Computed values

Within r²SCAN, ZnTiN2 (space group I-42d) (temperature: 300) is found to have a largest principal value of the r2SCAN BTE lattice thermal conductivity tensor at 300 K of 30.09 W/(m·K), a minimum principal component of κ_ph(300 K) from the BTE at the r²SCAN level of 26.65 W/(m·K), a r2SCAN Boltzmann-transport lattice thermal conductivity anisotropy (highest/lowest direction) at 300 K of 1.13, an average LTC at 300 K excluding isotope scattering, from r2SCAN Boltzmann transport calculations of 28.89 W/(m·K), an average phonon linewidth-to-frequency ratio at 300 K from the Boltzmann transport equation with r2SCAN of 1.1 % and a Λ at κ_cum/κ_L = 0.5 (r2SCAN phonon BTE, 300 K) of 162.9 nm.